DFT results

protoenstatite (magnesium metasilicate) by DFT-HSE06 -> calculated energy gap 6.63 eV [experimental value: MgSiO3 (enstatite, Pbca): band gap 8.8 eV (300 K, normal-incidence specular reflectance)]
bismuth diselenide (C2/m, no. 12) by r2SCAN+rVV10 (remark: without LO-TO splitting) -> highest Γ-point phonon frequency 268 cm^-1
krieselite (Al2GeO4F2), (100) face, 2 O termination above O, from the bulk band edges by DFT-r2SCAN -> CBM depth below vacuum 4.39 eV
C2H3CuN4S (P2_1/c, no. 14), (100) face, H (out of CH) termination above C (out of CH) and 2 H by r2SCAN+rVV10 -> surface formation energy 0.17 J m⁻²
Ga2CuAsS2 (I-4m2, no. 119), Ga-on-Cu antisite defect, at the chemical potential limit most favorable to the defect by r2SCAN with HSE06 band edges -> defect formation energy at mid-gap 0.68 eV
ordered ZrAgGe0.5Si0.5As (P-4m2, no. 115) by DFT-r2SCAN -> average Bader charge of Zr 1.63 e, average Bader charge of Ag 0.02 e, average Bader charge of Ge -0.67 e, average Bader charge of Si -0.56 e, average Bader charge of As -1.04 e
Ga2AuAg5 (Immm, no. 71) by DFT-r2SCAN -> main component V_zz of the EFG tensor at Ga 4.73 ×10²¹ V/m², EFG asymmetry parameter η at the Ga site 0.35, unsigned quadrupole coupling constant (QCC) of Ga 19.5 MHz, Ga NQR frequency ν_NQR (highest line) 9.97 MHz
PbKSbBr6 (P-31c, no. 163) by r2SCAN+rVV10 -> enthalpy of formation -1.06 eV atom⁻¹